Computed values

| crystal | symmetry | method | remark | result |
|---|---|---|---|---|
| CrTiBr6 | P42/m | r2SCAN+U+rVV10 | the magnetic order is undecided | magnetic moment per atom 0.2 μB/atom |
| anticotunnite magnesium silicide | - | r2SCAN, from the optical spectrum | - | Drude plasma frequency 2.24 eV |
| cesium sodium oxide (CsNaO) | R$\bar{3}$m | rev-vdW-DF2 | - | E$_{exf}$ 9.8 meV/Å^2 |
| CsKI$_2$F$_4$ | C2/c | r2SCAN+rVV10 | - | magnetic moment per atom 0.0 μB/atom |